formula, symmetry, theory, result
AlLa₂OSr, "P4/mmm, No. 123", optB86b-vdW, volume of the conventional unit cell 127.9 Å³; number of formula units Z 1
BeO₇Si₂Sr₂, "P4̄2₁m, No. 113", DFT (r2SCAN), volume of the conventional unit cell (24 atoms) 300.2 Å³
AsClCuIn, "R3m, No. 160", MACE-MPA-0 (machine-learned potential), volume of the conventional unit cell (hexagonal axes) 311.2 Å³; number of formula units Z 3
GdZnAsO, P4/nmm, DFT (PBEsol), volume of the conventional unit cell (Z = 2) 136.3 Å³; volume per atom 17.03 Å³